crystal & symmetry & system & observed & functional & remark & result \\
\hline
SrPb$_{3}$Ti$_{4}$O$_{12}$ & Amm2 & aluminum atom occupying a lead lattice site (site 1 of 3), substituted fraction x = 1/6 & - & AM05 & doubtful: the moment doesn't fit the electron count, so bands are partly filled on this k-mesh & total magnetization of the cell 0.777 μ_B; largest local spin magnetic moment μ$_{spin}$ 0.186 μ_B \\
BaCdBi$_{2}$ & I4/mmm & - & - & r2SCAN+rVV10 & - & average Bader charge of Ba 1.25 e; average Bader charge of Cd 0.19 e; average Bader charge of Bi -0.72 e \\
HfO2 & Pca21 & -1.5% uniaxial strain along [001] & unstrained HfO2 (phase not stated): thermal conductivity 1.1 W/(m K) (298 K) & r²SCAN & - & lowest zone-center optical phonon frequency (negative if imaginary) 127.6 cm⁻¹; mean κ$_{lat}$ (T = 300 K) 12.31 W m⁻¹ K⁻¹; average lattice thermal conductivity of the isotopically pure crystal at 300 K 12.35 W m⁻¹ K⁻¹ \\
Ti$_{2}$Pd$_{4}$Au$_{3}$ & C2/m & - & - & r²SCAN & - & maximum ρλ over the transport axes 24.3 ×10⁻¹⁶ Ω m² \\